Computed values

According to LDA (VWN), MnPt7 in I4/mmm (remark: another spin order may be lower) has a net moment of 4.28 μB per formula unit.
According to r²SCAN+SOC, rhombohedral FeCuO₂ (remark: other calculations of this phase find no net moment) has a net moment of 4.99 μB per formula unit.
At the r²SCAN level, Al₅Mn₆Ti in Immm shows a net moment of 18.23 μB per formula unit.
At the r²SCAN+rVV10 level, Cs2KInBr6 in Fm-3m shows a net moment of 0.00 μB per formula unit.
At the GGA-PBE level, CrTi₃ZrN₅ in I4mm (remark: another spin order may be lower) shows a net moment of 2.34 μB per formula unit.
According to r²SCAN, Ni₁₁Mg in C2/m has a net moment of 7.13 μB per formula unit.
According to r²SCAN, PtPd₂Co₂ in I4/mmm has a net moment of 5.18 μB per formula unit.
According to r²SCAN, AlSc₂Se in Cmcm has a net moment of 0.00 μB per formula unit.